Calculated properties

r2SCAN meta-GGA predicts that 119Sn Mössbauer spectroscopy of CsRbZnSn (P2₁/m, No. 11) has a δIS (Sn, rel. to CaSnO₃ or SnO₂) of 1.99 mm/s, a quadrupole splitting ΔEQ of Sn of 0.18 mm/s, a principal EFG component Vzz at the Sn site of -1.90 ×10²¹ V/m² and an EFG asymmetry parameter η at the Sn site of 0.88.
r2SCAN meta-GGA predicts that 119Sn Mössbauer spectroscopy of MgRuSn₂ (Cmcm, No. 63) has a δIS (Sn, rel. to CaSnO₃ or SnO₂) of 1.79 mm/s, a quadrupole splitting ΔEQ of Sn of 1.28 mm/s, a principal EFG component Vzz at the Sn site of -14.9 ×10²¹ V/m² and an EFG asymmetry parameter η at the Sn site of 0.44.
r2SCAN+rVV10 predicts that 119Sn Mössbauer spectroscopy of SnF₄ (I4/mmm, No. 139) has a δIS (Sn, rel. to CaSnO₃ or SnO₂) of -0.21 mm/s, a quadrupole splitting ΔEQ of Sn of 2.09 mm/s, a principal EFG component Vzz at the Sn site of -25.3 ×10²¹ V/m² and an EFG asymmetry parameter η at the Sn site of 0.00.
r2SCAN meta-GGA predicts that 119Sn Mössbauer spectroscopy of SrIrInSn (R3m, No. 160) has a δIS (Sn, rel. to CaSnO₃ or SnO₂) of 1.79 mm/s, a quadrupole splitting ΔEQ of Sn of -1.65 mm/s, a principal EFG component Vzz at the Sn site of 19.9 ×10²¹ V/m² and an EFG asymmetry parameter η at the Sn site of 0.00.
r2SCAN meta-GGA gives the 119Sn Mössbauer spectrum of Ag3SnF8 (C222) a δIS (Sn, rel. to CaSnO₃ or SnO₂) of -0.21 mm/s, a quadrupole splitting ΔEQ of Sn of -0.44 mm/s, a principal EFG component Vzz at the Sn site of 4.67 ×10²¹ V/m² and an EFG asymmetry parameter η at the Sn site of 0.92.
r2SCAN meta-GGA gives 119Sn Mössbauer spectroscopy of V₆SnSb (Pm-3, No. 200) a δIS (Sn, rel. to CaSnO₃ or SnO₂) of 1.41 mm/s and a quadrupole splitting ΔEQ of Sn of 0.00 mm/s.
r2SCAN meta-GGA predicts that 119Sn Mössbauer spectroscopy of La₂AgSn (Fm-3m, No. 225) has a δIS (Sn, rel. to CaSnO₃ or SnO₂) of 1.98 mm/s and a quadrupole splitting ΔEQ of Sn of 0.00 mm/s.
r2SCAN meta-GGA predicts that 119Sn Mössbauer spectroscopy of GdAuSn (P6₃mc, No. 186) has a δIS (Sn, rel. to CaSnO₃ or SnO₂) of 1.74 mm/s, a quadrupole splitting ΔEQ of Sn of -0.69 mm/s, a principal EFG component Vzz at the Sn site of 8.35 ×10²¹ V/m² and an EFG asymmetry parameter η at the Sn site of 0.01.